Calculations on Ag$_{3}$Sc$_{3}$Te$_{8}$V (No. 166) with PBEsol+DMFT yield a largest paramagnetic-state d-shell local moment at long times of 2.210 μ_B and a maximum instantaneous local moment of a d shell of 2.609 μ_B.
With PBEsol+DMFT, we obtain for neutral antisite manganese on the antimony sublattice (Mn$_{Sb}$) in Hf$_{5}$MnSb$_{2}$ (No. 15) (32-atom supercell) a largest paramagnetic-state d-shell local moment at long times of 0.669 μ_B and a maximum instantaneous local moment of a d shell of 2.139 μ_B.
Calculations on Ag$_{4}$Al$_{5}$Co (No. 123) with PBEsol+DMFT yield a largest paramagnetic-state d-shell local moment at long times of 0.325 μ_B, a maximum instantaneous local moment of a d shell of 1.318 μ_B and a quasiparticle mass renormalisation of 1.298.